Calculated properties

formula; space group; system; functional; remark; result
crystalline Os on amorphous HfO2; -; -; r²SCAN; a learned potential made the glass; "Φ_m of the separated electrode 5.292 eV; unrelaxed W_sep 1.372 J/m^2"
BaCa₂S₃; P-3m1; -; r2SCAN and r2SCAN+rVV10; -; ε(0) 11.6
TcSbO2F8; P21/c; (010) surface, ending in O (out of SbOF2) over F, Tc, half a plane of O2F2, 2 F, 2 F, SbF2 (out of SbOF2) and SbOF2; r2SCAN+rVV10; -; "E_CBM − E_SS (lowest unoccupied surface state) 0.65 eV; average surface stress (f_xx + f_yy)/2 (positive in tension) 0.0 N/m"
Sr₂AcReO₆; P-1; -; r²SCAN; -; "m_e* (8° from [100]) 0.87 m_e; m_e* (8° from [01−1]) 1.4 m_e; m_e* (2° from [1−1−1]) 8.4 m_e"
HfNi6Ga6; Immm; -; r²SCAN; -; "principal EFG component V_zz at the Hf site -12.0 ×10²¹ V/m²; EFG asymmetry parameter η at the Hf site 0.21; Hf quadrupolar coupling constant C_Q (absolute value) 977 MHz; highest zero-field quadrupole resonance frequency of the Hf nuclei 209 MHz"
MgTiNi₂Bi₂; I-42d; -; r²SCAN; -; "principal EFG component V_zz at the Mg site 0.084 ×10²¹ V/m²; EFG asymmetry parameter η at the Mg site 0.00; Mg quadrupolar coupling constant C_Q (absolute value) 0.402 MHz; highest zero-field quadrupole resonance frequency of the Mg nuclei 0.121 MHz; principal EFG component V_zz at the Ti site -0.37 ×10²¹ V/m²; EFG asymmetry parameter η at the Ti site 0.00"
TiIrAl; P6₃/mmc; -; r²SCAN; -; N(E_F) 0.47 per eV per atom
double perovskite La₂MnTiO₆; -; 600 K; r2SCAN+U; -; "50% thermal conductivity accumulation frequency 52 cm⁻¹; 90% thermal conductivity accumulation frequency 192 cm⁻¹"